First-principles data

1. K4Na2Fe(HF2)3F6 (space group P2, #3): r2SCAN+U magnetic polarization J 0.20 T
2. ErPd3S4 (space group Pm-3n, #223): DFT (r2SCAN) phonon energy at 50% accumulation of the 77 K electrical resistivity 9.1 meV